Simulation summary

With r2SCAN meta-GGA, we obtain for SrPd4O8 in R-3m a vibrational free energy (50 K) of 66 meV/atom, a vibrational free energy (100 K) of 65 meV/atom, a vibrational free energy (200 K) of 56 meV/atom, a vibrational free energy (298 K) of 40 meV/atom, a vibrational free energy (600 K) of -45 meV/atom and a vibrational free energy (1000 K) of -213 meV/atom. Calculations on HfRu3Al2 in P4/mmm with r2SCAN meta-GGA yield an interband ε2 (0.5 eV) of 29, an interband ε2 (0.75 eV) of 16, an interband ε2 (1 eV) of 11, an interband ε2 (1.25 eV) of 7.2, an interband ε2 (1.5 eV) of 6.3 and an interband ε2 (2 eV) of 11.